First-principles data

ordered Hf0.5Ti2.5Fe2 in P4/mmm was studied in r²SCAN, where its colour CIELAB (L*) equals 80, its colour CIELAB (a*) equals 1, its colour CIELAB (b*) equals 0.00 and its colour CIELAB (C*) equals 1.
Within r²SCAN, ordered Sn0.25Ge0.75S in Pmmm is found to have a volume of 20.8 Å³/atom.
CaYRuH6 in F-43m was studied in r²SCAN, where its shear modulus equals 43 GPa and its Young's modulus equals 109 GPa.
Within r2SCAN+rVV10, C9H7NS in P212121 is found to have a distance to the next valence band of 0.00 eV.
Within PBEsol+DMFT, TaMnIr2 in Pmmm (+1.5% (001) biaxial strain) (remark: not the ground state) is found to have a largest lasting moment of a d shell in the paramagnet of 2.054 μB and a largest instantaneous moment of a d shell of 2.705 μB.
Within HSE, SrLuSi4N7 in P63mc is found to have a calculated least direct gap of 4.48 eV and a calculated band gap with spin-orbit coupling of 4.31 eV.
Si2CN4 in Aea2 was studied in PET-MAD-S 1.6 (machine-learned potential) (remark: without LO-TO splitting), where its top optical phonon equals 2267 cm-1.
ScNi6Si6 in P6/mmm was studied in r²SCAN, where its volume equals 12.0 Å³/atom.
Within r²SCAN, CrRuAs2 in Pmn21 is found to have a field gradient Vzz (Cr) of 2.61 ×10²¹ V/m², a field gradient's asymmetry (Cr) of 0.82, a quadrupole coupling size (Cr) of 9.45 MHz, a highest NQR line (Cr) of 5.23 MHz, a field gradient Vzz (Ru) of -1.97 ×10²¹ V/m² and a field gradient's asymmetry (Ru) of 0.99.
O 1s core-level photoemission in ordered Mg0.5Zn0.5O in Pna21 was studied in HSE, where its binding energy from the valence band top equals 526.73 eV.
Within r²SCAN, Ca3Ag4Ge4 in Immm is found to have an elastic constant (C44) of 40.3 GPa, an elastic constant (C55) of 32.6 GPa and an elastic constant (C66) of 44.3 GPa.
Ba2HfO4 in I4/mmm was studied in r2SCAN+U, at the ground state's structure, where its estimated depth of Ce³⁺'s 5d level below the conduction band equals -0.02 eV.
Mg2Pt8As in P4/mmm was studied in r²SCAN, where its colour CIELAB (L*) equals 85, its colour CIELAB (a*) equals 1, its colour CIELAB (b*) equals 1 and its colour CIELAB (C*) equals 2.
A (010) slab of InGaAlP3 in Cc (11.9 Å thick layer) was studied in HSE, where its mean distance to the nearest neighbour equals 2.378 Å, its distance between the film's outermost nuclei equals 10.30 Å and its shortest distance between two atoms equals 2.309 Å.
Y2Pd4Ga3Al in P-4m2 was studied in r²SCAN, where its field gradient Vzz (Y) equals 3.66 ×10²¹ V/m², its field gradient's asymmetry (Y) equals 0.27, its field gradient Vzz (Al) equals -1.53 ×10²¹ V/m², its field gradient's asymmetry (Al) equals 0.00, its quadrupole coupling size (Al) equals 5.42 MHz and its highest NQR line (Al) equals 1.63 MHz.
Cd3Zn3Se5Te in P3m1 was studied in HSE, where its calculated smallest direct gap equals 1.354 eV.
Within r2SCAN+rVV10, Sr2In2S5 in Ima2 (remark: doubtful: it includes the strain energy of another functional's geometry) is found to have an energy of formation of -1.54 eV/atom.
Within r²SCAN, CoNi5 in P-6m2 is found to have a reflectance (450 nm) of 67 %, a reflectance (550 nm) of 70 %, a reflectance (633 nm) of 69 % and a reflectance (650 nm) of 70 %.
Within r2SCAN+rVV10, C5H5ClCuN2O3 in C2/c is found to have an electrons per atom (filled shells, Cu 3d) of 9.3, a band centre from the valence band top (filled shells, Cu 3d) of -2.11 eV, an electrons per atom (filled shells, C 2p) of 2.2, a band centre from the valence band top (filled shells, C 2p) of -5.80 eV, an electrons per atom (filled shells, O 2p) of 4.8 and a band centre from the valence band top (filled shells, O 2p) of -3.85 eV.
Se in place of P at the interface of TiN(001) on InP(001) (1.43×10¹⁴ per cm²) was studied in HSE (remark: the Fermi level reaches a band edge; a lone dopant may differ; an idealized interface; the same calculation in r2SCAN failed its lab check on Si and Ge), where its electron barrier equals 0.26 eV and its hole barrier equals 1.09 eV.
CoRhSb2 in P-3m1 was studied in HSE, where its sizes of the largest moments within atomic spheres (Co) equals 1.65 μB and its sizes of the largest moments within atomic spheres (Rh) equals 0.12 μB.
Within SevenNet-l3i5 (machine-learned potential), Ta4Mo in R-3m ([11-20] axis strained uniaxially by +0.75%) is found to have a volume of 17.8 Å³/atom.
KHgScF6 in P-31c was studied in r²SCAN, where its quadrupole coupling size (Sc) equals 7.82 MHz, its highest NQR line (Sc) equals 1.68 MHz, its field gradient Vzz (F) equals 5.06 ×10²¹ V/m² and its field gradient's asymmetry (F) equals 0.69.
Within r2SCAN+U, FrEuW2O8 in C2/c is found to have a mean electron mass of 12.00 m_e.
Fm-3m TiN(100) on P63/mmc CaIn2P2(10-10), fit 2 was studied in r2SCAN+rVV10, where its shortest distance across equals 2.48 Å and its interface dipole equals -0.677 eV.
F-43m CdSe(110) with a Pnma LaYO3(100) overlayer, lattice match 2 was studied in r2SCAN+rVV10, where its work of separation equals 1.10 J/m², its shortest distance across equals 2.17 Å and its interface dipole equals -1.11 eV.
Within r²SCAN, Mg2Si2As3P in C2 (evaluated at temperature T = 600 K) is found to have a frequency below which heat is carried in 100 nm grains (50%) of 69 cm-1 and a frequency below which heat is carried in 100 nm grains (90%) of 143 cm-1.
Within r²SCAN, La_Y (15-fold site) in Y2Co12P7 in P-6 (1 in every 4 substituted) is found to have a lattice constant a of 8.933 Å, a lattice constant c of 3.653 Å, a mean distance from the doped site to its 15 nearest neighbours of 2.955 Å and a change in volume per atom of 1.244 %.
V7Tc7Ni3Al4B14 in Amm2 was studied in GGA-PBEsol, where its volume equals 9.8 Å³/atom.
Within HSE, a (100) slab of IrF4 in Fdd2 (14.0 Å thick layer) is found to have a calculated band gap of 0.76 eV.
Within r2SCAN+rVV10, K4LiCe3S8 in R-3m is found to have a net moment of 0.06 μB/atom.
Within GW (G0W0@r2SCAN), SrAg2GeSe2S2 in C2 is found to have a quasiparticle weight at valence top of 0.77 and a quasiparticle weight at conduction bottom of 0.80.